Calculated properties

Q: What does r2SCAN+rVV10 give for Ag3BiF6 (P2_1/c)?
A: The atomic volume is 15.3 A^3/atom.

Task: estimate the r²SCAN result for W2IrB2 (P4/mbm).
Answer: elastic stiffness C11 713 GPa, elastic stiffness C12 176 GPa, elastic stiffness C13 228 GPa, elastic stiffness C33 547 GPa, elastic stiffness C44 200 GPa and elastic stiffness C66 225 GPa

Task: estimate the r2SCAN+rVV10 result for tetragonal CoPt(101)/hexagonal TaB2(0001).
Answer: work of separation per unit area 5.27 J m⁻², shortest film–substrate distance 2.44 Å and work function of CoPt minus that of TaB2 0.192 eV

Task: estimate the r²SCAN result for TiFePt2 (P4/mmm).
Answer: modulus of rigidity 114 GPa and Young's modulus of elasticity 289 GPa

Task: estimate the r2SCAN with HSE06 band edges result for a copper antisite on the germanium site in monoclinic copper germanium sulfide (in the growth that favours it most) (remark: further charges may be stable).
Answer: charge-state 0 formation energy (E_F at the VB maximum) 1.82 eV, charge-state -1 formation energy (E_F at the VB maximum) 2.06 eV, charge-state -2 formation energy (E_F at the VB maximum) 2.63 eV and charge-state -3 formation energy (E_F at the VB maximum) 4.25 eV

Q: What does r²SCAN give for La4Zr3O12 (P1)?
A: The wavenumber of the most intense Raman band is 68 cm-1, the % of total integrated Raman intensity in the dominant peak is 12, the scattering efficiency of the strongest Raman-active phonon is 100 ×10⁻⁹ per cm per sr, the sum of the scattering efficiencies of all Raman lines is 860 ×10⁻⁹ per cm per sr and the isotropic average of the electronic dielectric tensor is 4.44.

Q: What does r²SCAN give for Sr2Ca2Cu3GaO9 (Ima2)?
A: The O 2p orbital occupancy per atom is 5.2 and the occupied O 2p band centre relative to E_F is -2.57 eV.

Task: estimate the HSE06 + spin-orbit coupling result for electrons in BaLaAuSe2S (Cmcm).
Answer: maximum PF/τ at 300 K with a Seebeck coefficient of at least 100 μV/K in magnitude 4.2 ×10¹⁰ W/(m K² s)

Q: What does r2SCAN shifted to the HSE06 gap + spin-orbit coupling give for Na2Tl2OsO6 (C2/m)?
A: The theoretical energy difference ΔE (absorption onset minus band gap) is 0.14 eV, the photon energy hν at the 10 per micron onset of direct absorption is 0.79 eV and the ideal solar cell efficiency η (thickness L = 0.5 μm, direct absorption) is 2.4 %.

Q: What does r2SCAN+rVV10 give for Y6SnSe5 (C2/m)?
A: The nearest-neighbour Y–Se distance is 2.88 Å and the nearest-neighbour Y–Sn distance is 2.95 Å.

Q: What does r2SCAN+rVV10 give for ScUBr6 (C2/m)?
A: The [101] hole mass is 15 m_e.

Q: What does r²SCAN give for amorphous W56N34B10 (remark: a learned potential made the glass; this method failed its lab check)?
A: The sum of electronic and vibrational thermal conductivities at 300 K is 3.47 W/mK, the electronic thermal conductivity κ_e at T = 300 K is 2.96 W/mK and the vibrational thermal conductivity at 300 K is 0.51 W/mK.

Q: What does r²SCAN give for CsCl-type OsAl?
A: The density is 13.40 g/cm3, the E_hull (compound itself excluded from the hull) is 30 meV/atom, the cohesive energy is 6.30 eV atom⁻¹ and the total density of states (TDOS) at E_F is 0.62 per eV per atom.
As measured, it has a density of 13.288 g/cm³ (X-ray).

Task: estimate the r²SCAN result for Y4TeSe2S (P2/m).
Answer: Y 4d orbital occupancy per atom 2.2, Te 5s orbital occupancy per atom 1.6, occupied Te 5s band centre relative to E_F -12.99 eV, Te 5p orbital occupancy per atom 4.5, occupied Te 5p band centre relative to E_F -4.55 eV and Se 4p orbital occupancy per atom 4.6

Q: What does r2SCAN+SOC give for Hf2WAl3 (R-3m)?
A: The E_f is -0.40 eV atom⁻¹.

Q: What does revPBE0 give for LiSeAsS (Pm) (remark: doubtful)?
A: The reflectance (589 nm) is 59.59 % and the Im(ñ) at 589 nm is 3.801.

Task: estimate the r²SCAN result for LaIr3P2 (C2/m).
Answer: D(E_F) with spin-orbit interaction 0.23 per eV per atom and cohesive energy per atom with spin-orbit coupling (SOC) 5.88 eV atom⁻¹

Q: What does r²SCAN give for Ca4Ir6O19 (I23)?
A: The mean Bader charge on calcium atoms is 1.65 e, the mean Bader charge on iridium atoms is 2.06 e and the mean Bader charge on oxygen atoms is -1.00 e.

Q: What does r2SCAN+rVV10 give for Hf3NbN (Pm-3m)?
A: The E_f is -0.86 eV atom⁻¹.

Q: What does HSE give for AgSnSb (F-43m)?
A: The theoretical E_g is 0.00 eV.

Task: estimate the r2SCAN+rVV10 result for Mg2Cd2Te3Se (C2) (at 300 K).
Answer: frequency below which phonons contribute 50% of κ_L 24 cm-1 and frequency below which phonons contribute 90% of κ_L 59 cm-1

Task: estimate the HSE06 + spin-orbit coupling result for Sr3InP3 (Pnma).
Answer: S_undoped(900 K) with DOS scattering -689 μV K⁻¹

Task: estimate the r²SCAN result for La8CoGa3 (P6_3mc).
Answer: PDOS(E_F) of lanthanum 5d orbitals per eV per atom of La 0.37, PDOS(E_F) of lanthanum 4f orbitals per eV per atom of La 0.057, PDOS(E_F) of cobalt 3d orbitals per eV per atom of Co 0.29, PDOS(E_F) of gallium 4s orbitals per eV per atom of Ga 0.011 and PDOS(E_F) of gallium 4p orbitals per eV per atom of Ga 0.20

Q: What does r²SCAN give for Y3AgO6 (P-1)?
A: The pressure coefficient of the highest-frequency mode is 5.8 cm-1/GPa, the mode Grüneisen parameter γ(ω_max) is 1.38, the minimum phonon Gruneisen parameter with a low-frequency cutoff of 50 cm-1 is -0.4 and the bulk modulus B is 146 GPa.